{"formula": "AlYO3", "sg": "C2/m", "xc": "HSE06", "cell volume V [Å³]": 248.1, "number of atoms in the cell": 20}
{"formula": "rock-salt BaO", "sg": "Fm-3m", "xc": "PET-MAD (a learned potential that was trained on r2SCAN), at its own relaxed structure and not DFT's", "volume of the unit cell (8 atoms) [Å³]": 170.1, "volume per atom [Å³]": 21.26}
{"formula": "PdTi11O24", "sg": "P2", "xc": "r2SCAN+U", "cell volume (36 atoms) [Å³]": 370.4}
{"formula": "chalcopyrite CdGeAs2", "xc": "PET-OMat-S (machine-learned potential)", "unit cell volume [Å³]": 422.7, "number of atoms in the cell": 16, "volume per atom [Å³]": 26.42}
{"formula": "ordered AuPTe0.5Se1.5", "sg": "P1", "xc": "BEEF-vdW", "volume of the conventional unit cell (8 atoms) [Å³]": 215.6}
{"formula": "La2CI", "sg": "P6_3/mmc", "xc": "PBEsol", "unit-cell volume (Z = 2) [Å³]": 207.8}
{"formula": "AgLu2CuTe4", "sg": "R3m", "xc": "HSE06", "cell volume (hexagonal axes, Z = 3) [Å³]": 719.5, "volume per atom [Å³]": 29.98}
{"formula": "CdSc2SnO6", "sg": "P-3m1", "xc": "MACE-MPA-0+D3(BJ) (machine-learned potential)", "unit cell volume [Å³]": 132.1, "number of atoms in the cell": 10, "volume per atom [Å³]": 13.21}
{"formula": "Sr2TiPbO6", "sg": "P4/mmm", "xc": "PBEsol", "unit cell volume (Z = 1) [Å³]": 133.7, "volume per atom [Å³]": 13.37}
{"formula": "PdNiAl3", "sg": "P3m1", "xc": "EAM (force field)", "unit cell volume (5 atoms) [Å³]": 82.27}
{"formula": "Hf6FeSi2", "sg": "P-62m", "xc": "r2SCAN", "conventional cell volume [Å³]": 167.8, "number of formula units Z": 1}
{"formula": "RbNa2Ag3Sb2", "sg": "R-3m", "xc": "r2SCAN+rVV10", "unit-cell volume (hexagonal axes, Z = 3) [Å³]": 654.0}